r2SCAN run on KGe₃TaO₉ (space group P-6c2) (remark: signs depend on the cell's orientation) finished: Pockels coefficient (r22) = -0.44 pm/V
r2SCAN run on K2Zn2Si8O19 (space group C2) (remark: signs depend on the cell's orientation) finished: Pockels coefficient (r12) = -0.87 pm/V, Pockels coefficient (r43) = -0.36 pm/V, Pockels coefficient (r22) = 0.34 pm/V, Pockels coefficient (r32) = -0.24 pm/V, Pockels coefficient (r61) = -0.23 pm/V, Pockels coefficient (r52) = -0.18 pm/V
r2SCAN and r2SCAN+rVV10 run on InPSe3S (space group P1) (remark: signs depend on the cell's orientation) finished: Pockels coefficient (r52) = 6.04 pm/V, Pockels coefficient (r41) = 5.83 pm/V, Pockels coefficient (r51) = -5.27 pm/V, Pockels coefficient (r63) = 5.05 pm/V, Pockels coefficient (r13) = -4.90 pm/V, Pockels coefficient (r23) = 4.63 pm/V
r2SCAN and r2SCAN+rVV10 run on WMo₂Se₂S₄ (space group P3m1) (remark: signs depend on the cell's orientation) finished: Pockels coefficient (r22) = 0.28 pm/V, Pockels coefficient (r33) = -0.15 pm/V, Pockels coefficient (r51) = -0.13 pm/V, Pockels coefficient (r13) = -0.05 pm/V
r2SCAN and r2SCAN+rVV10 run on indium sulfide (space group Cm) (remark: signs depend on the cell's orientation) finished: Pockels coefficient (r42) = -0.97 pm/V, Pockels coefficient (r33) = 0.83 pm/V, Pockels coefficient (r51) = -0.75 pm/V, Pockels coefficient (r13) = -0.42 pm/V
r2SCAN run on Li₂SrSnS₄ (space group I-42m) (remark: signs depend on the cell's orientation) finished: Pockels coefficient (r63) = 2.28 pm/V, Pockels coefficient (r41) = 1.77 pm/V
r2SCAN run on TlZnAsO₄ (space group P2₁) (remark: signs depend on the cell's orientation) finished: Pockels coefficient (r22) = -2.59 pm/V, Pockels coefficient (r43) = 1.54 pm/V, Pockels coefficient (r32) = 1.16 pm/V, Pockels coefficient (r52) = -0.73 pm/V, Pockels coefficient (r41) = 0.60 pm/V, Pockels coefficient (r61) = 0.59 pm/V
r2SCAN run on GaAl(PO₄)₂ (space group C2) (remark: signs depend on the cell's orientation) finished: Pockels coefficient (r52) = 0.15 pm/V, Pockels coefficient (r22) = 0.01 pm/V